Calculated properties

Ti₂PdSi₂ (titanium palladium silicide) in P4/mbm / r2SCAN / ΔE_hull 33 meV atom⁻¹ / cohesive energy per atom 5.37 eV atom⁻¹ / DOS at EF 0.49 per eV per atom / bare electronic specific heat coefficient γ 5.75 mJ/(mol K²) / density 5.83 g cm⁻³
V₂W₄CN₅ in P3m1 / PBEsol+DMFT / electronic specific heat coefficient 19.34 mJ/(mol K²)
TiMoGaC (titanium molybdenum gallium carbide) in P6₃mc / r2SCAN / ΔE_hull 18 meV atom⁻¹ / cohesive energy per atom 5.76 eV atom⁻¹ / DOS at EF 0.41 per eV per atom / bare electronic specific heat coefficient γ 3.92 mJ/(mol K²) / density 7.06 g cm⁻³
B₁₄Co₆₀Si₇Ti₁₉ amorphous alloy / r2SCAN (remark: a learned potential made the glass) / vibrational entropy (300 K) 3.03 k_B per atom / zero-point energy per atom 47.6 meV atom⁻¹
Co4Cu5 in I4/mmm / PBEsol+DMFT / electronic specific heat coefficient 172.53 mJ/(mol K²)
GaAl2P2As in Imm2 / PBEsol / lowest q = 0 optical phonon frequency ν_opt (minus sign if imaginary) 89.22 cm^-1 / directionally averaged linear coefficient of thermal expansion (CTE) at room temperature 3.395 ×10⁻⁶ K⁻¹ / mode-averaged Grüneisen parameter at room temperature 0.488 / Cp (300 K) 129.36 J/(mol K) / standard entropy at 298.15 K 152.64 J/(mol K)
intermetallic Mg₈Pt₂Cu in C2/m / r2SCAN / ΔE_hull 50 meV atom⁻¹ / cohesive energy per atom 3.06 eV atom⁻¹ / DOS at EF 0.35 per eV per atom / bare electronic specific heat coefficient γ 8.9 mJ/(mol K²) / density 5.29 g cm⁻³ / ΔEf with SOC -0.412 eV atom⁻¹
Ag2ZnAl in Pmm2 / r2SCAN / ΔE_hull 27 meV atom⁻¹ / cohesive energy per atom 2.72 eV atom⁻¹ / DOS at EF 0.26 per eV per atom / bare electronic specific heat coefficient γ 2.48 mJ/(mol K²) / density 7.97 g cm⁻³